DFT results

crystal, space group, system, method, remark, result
Y2(CN2)3, R-3c, "interstitial Y, in equilibrium with the phases into which the crystal would decompose", r2SCAN with HSE06 band edges, -, formation energy with Fermi level at valence band top (charge -3) 16.39 eV
BaSrCu2Se2F2, P4mm, "interstitial hydrogen (H_{i}), in the growth that favours it most", r2SCAN with HSE06 band edges, -, formation energy with Fermi level at valence band top (charge +1) 1.23 eV; formation energy with Fermi level at valence band top (charge -1) 3.52 eV
X1-yttrium oxyorthosilicate, -, "phosphorus-on-silicon substitution (P_{Si}), in the growth that favours it most", r2SCAN with HSE06 band edges, further charges may be stable, formation energy with Fermi level at valence band top (charge +1) -3.71 eV; formation energy with Fermi level at valence band top (charge -1) 6.41 eV
Zn2Sn2As3P, C2, "iron-on-tin substitution (Fe_{Sn}), in the growth that favours it most", r2SCAN+rVV10 with HSE06 band edges, -, formation energy with Fermi level at valence band top (charge 0) 1.93 eV; formation energy with Fermi level at valence band top (charge -1) 2.09 eV; formation energy with Fermi level at valence band top (charge -2) 3.08 eV; formation energy with Fermi level at valence band top (charge -3) 4.91 eV
tellurium(IV) oxide, Fdd2, "chlorine-on-oxygen substitution (Cl_{O}), in the growth that favours it most", r2SCAN with HSE06 band edges, -, formation energy with Fermi level at valence band top (charge +1) -0.70 eV; formation energy with Fermi level at valence band top (charge 0) 2.14 eV; formation energy with Fermi level at valence band top (charge -1) 5.13 eV
SrCaO2, I41/amd, "lithium-on-strontium substitution (Li_{Sr}), in the growth that favours it most", r2SCAN with HSE06 band edges, further charges may be stable, formation energy with Fermi level at valence band top (charge +1) 1.91 eV; formation energy with Fermi level at valence band top (charge 0) 1.65 eV; formation energy with Fermi level at valence band top (charge -1) 2.60 eV
InAlSb2, P-4m2, "aluminum vacancy (V_{Al}), in the growth that favours it most", r2SCAN+rVV10 with HSE06 band edges, further charges may be stable, formation energy with Fermi level at valence band top (charge -3) 3.76 eV
MgSc2S4, Fd-3m, "Nd on Sc's site, in the growth that favours it most", r2SCAN with HSE06 band edges, -, formation energy with Fermi level at valence band top (charge +2) 1.64 eV; formation energy with Fermi level at valence band top (charge 0) 0.70 eV
IrTe6Br3, R-3c, "selenium-on-bromine substitution (Se_{Br}), in equilibrium with the phases into which the crystal would decompose", r2SCAN+rVV10 with HSE06 band edges, further charges may be stable, formation energy with Fermi level at valence band top (charge 0) 0.64 eV; formation energy with Fermi level at valence band top (charge -1) 1.19 eV
cobalt diphosphide, P21/c, "nitrogen-on-phosphorus substitution (N_{P}), site 4e at 0.16 0.13 0.82, in the growth that favours it most", r2SCAN with HSE06 band edges, further charges may be stable, formation energy with Fermi level at valence band top (charge 0) 2.47 eV
NiAs-type baria, -, "oxygen interstitial (O_{i}), in the growth that favours it most", r2SCAN with HSE06 band edges, -, formation energy with Fermi level at valence band top (charge +2) 1.89 eV; formation energy with Fermi level at valence band top (charge +1) 1.45 eV; formation energy with Fermi level at valence band top (charge 0) 1.31 eV; formation energy with Fermi level at valence band top (charge -1) 3.74 eV; formation energy with Fermi level at valence band top (charge -2) 5.33 eV
WMoS4, P-3m1, "F on S's site, site 2d at 1/3 2/3 0.31, in the growth that favours it most", r2SCAN+rVV10 with HSE06 band edges, -, formation energy with Fermi level at valence band top (charge 0) 1.41 eV; formation energy with Fermi level at valence band top (charge -1) 2.67 eV
tristrontium tungstate, P21/c, "fluorine-on-oxygen substitution (F_{O}), site 4e at 0.27 0.74 0.44, in the growth that favours it most", r2SCAN with HSE06 band edges, further charges may be stable, formation energy with Fermi level at valence band top (charge +1) -2.88 eV; formation energy with Fermi level at valence band top (charge 0) 0.86 eV
SrC2O2N2, R3c, "La on Sr's site, in equilibrium with the phases into which the crystal would decompose", r2SCAN with HSE06 band edges, further charges may be stable, formation energy with Fermi level at valence band top (charge +1) -2.37 eV
CaAl2Si2-type BaMg2As2, P-3m1, "Ba vacancy, in the growth that favours it most", r2SCAN+rVV10 with HSE06 band edges, further charges may be stable, formation energy with Fermi level at valence band top (charge +2) 2.62 eV; formation energy with Fermi level at valence band top (charge -1) 2.43 eV; formation energy with Fermi level at valence band top (charge -2) 2.94 eV
Ba3MgNb2O9, P-3m1, "Mg vacancy, in the growth that favours it most", r2SCAN with HSE06 band edges, further charges may be stable, formation energy with Fermi level at valence band top (charge +1) 2.59 eV; formation energy with Fermi level at valence band top (charge -2) 5.59 eV